First-principles data

compound  symmetry  case  theory  remark  result
C14H14Cl2Sn  C2/c  119Sn Mössbauer spectrum  r2SCAN+rVV10  -  isomer shift against CaSnO3 or SnO2 (Sn) 1.77 mm/s; quadrupole splitting (Sn) 3.31 mm/s; field gradient Vzz (Sn) -39.4 ×10²¹ V/m²; field gradient's asymmetry (Sn) 0.29
Sr3GeO  No. 74  -  HSE06  -  calculated band gap 0.60 eV
La4GeSeS2  No. 10  -  r2SCAN+rVV10  -  field gradient Vzz (Ge) 0.54 ×10²¹ V/m²; field gradient's asymmetry (Ge) 0.90; quadrupole coupling size (Ge) 2.55 MHz; highest NQR line (Ge) 0.395 MHz; field gradient Vzz (Se) -2.36 ×10²¹ V/m²; field gradient's asymmetry (Se) 0.57
Ni(111) [Fm-3m] deposited on LaCuOSe(101) [P4/nmm]  -  -  r2SCAN+rVV10 with HSE06 band edges  this method failed a lab check: a barrier's change between two metals on one substrate  electron barrier 1.48 eV; hole barrier 1.15 eV